According to r2SCAN+rVV10, indium chloride (InCl$_{3}$) (space group #12) (temp. 600 K) has a frequency below which heat is carried in 100 nm grains (50%) of 40 cm-1 and a frequency below which heat is carried in 100 nm grains (90%) of 117 cm-1. At the r2SCAN meta-GGA level, cesium vanadium oxide (CsV$_{3}$O$_{8}$) (space group #11) (temp. 300 K) shows a frequency below which heat is carried in 100 nm grains (50%) of 56 cm-1 and a frequency below which heat is carried in 100 nm grains (90%) of 359 cm-1.